Computed values

compound	symmetry	case	theory	remark	result	experimental value
rubidium lithium manganese oxide Rb3Li2Mn3O8	P2, no. 3	-	r2SCAN+U	-	density 3.35 g/cm³	-
sodium terbium chloride Na3TbCl6	R3, no. 146	-	r2SCAN	4f levels left out	calculated band gap 5.93 eV	-
cesium indium fluoride CsInF3	Fm-3m, no. 225	-	r2SCAN+rVV10	-	net magnetic moment 0.00 μB per atom	-
BiSb3O6	P-1, no. 2	-	r2SCAN+rVV10	-	density 6.73 g/cm³; energy above competing phases 16 meV/atom; cohesive energy 4.23 eV/atom	-
ZrIrSb	F-43m	-	r2SCAN with spin-orbit coupling	-	split-off energy of the valence edge in r2SCAN 0.634 eV; spin splitting at the valence edge in r2SCAN 1 meV; spin splitting at the conduction edge in r2SCAN 0.000 meV; Rashba coefficient of the conduction edge in r2SCAN 0.03 eV Å; valley splitting of the valence edge in r2SCAN 0.000 meV	-
w-BN	P63mc, no. 186	+2% biaxial strain in the (10-10) plane, other dimensions held	PBEsol	-	lowest optical phonon at the zone centre (negative if imaginary) 463.1 cm⁻¹	-
AlGa2P2As(100) surface	I-4m2, no. 119	5.9 Å film	r2SCAN	-	surface ionization energy 5.53 eV	-
ordered Hf0.5Zr0.5O2(010) surface	P21/m, no. 11	5.4 Å film	PBEsol	-	surface electron affinity 2.74 eV	-
Sb2S3	Pnma	sheet, 1 layer	PBE+D3(BJ)	-	cleavage energy 0.58 J/m²	-
Cs2RbAlF6	Fm-3m	-	r2SCAN	-	volume 18.4 Å³ per atom	-
Ga4P4Se3S13	P1, no. 1	-	r2SCAN+rVV10, averaged at 300 K	-	mean hole mass 1.54 mₑ	-
InYH6O6	P-6, no. 174	-	PBE	doubtful	hole mass (harmonic mean over directions) 1.154 m_e	-
spinel Cr4FeLiO8	-	-	r2SCAN+U	the magnetic order is undecided	net magnetic moment 0.07 μB per atom	Li0.5Fe0.5Cr2O4 (alloy, spinel, F-43m): saturation moment per atom = 0.0143 μB
Cu4SBr2	P21, no. 4	-	r2SCAN+D4, averaged at 300 K	-	mean hole mass 2.77 mₑ	-
LuAsO4	I41/amd, no. 141	-	r2SCAN	-	density 6.86 g/cm³; energy above competing phases -210 meV/atom	-
hafnium zirconium molybdenum silicide HfZrMo2Si2	Pmc21, no. 26	neutral Hf-on-Zr antisite defect (Hf_Zr), 24-atom cell	r2SCAN	-	density of states within about 0.4 eV of the Fermi level 0.419 states/eV per atom	-